Computed values

| crystal | symmetry | system | method | remark | result |
|---|---|---|---|---|---|
| rhombohedral Mg2Zn3S2Se3 | R3m, No. 160 | - | PBEsol | - | minimum optical phonon frequency ω_min at the Γ point (imaginary modes negative) 31.66 cm-1 |
| monoclinic Pd5Cu2Au5 | C2/m, No. 12 | - | r2SCAN | - | volume-normalized absorption cross section of a small nanosphere in water (400–700 nm) 20 μm²/μm³; volume-normalized absorption cross section of a small nanosphere in water (700–1350 nm) 4.8 μm²/μm³ |
| Al5P3As2 | Imm2 | at 2 GPa | HSE06 | - | calculated E_gap 2.09 eV |
| CuHf–HfO2 interface | - | - | r2SCAN | a learned potential made the glass; this method failed a lab check: effective work function on HfO₂ | gate electrode EWF 3.53 eV |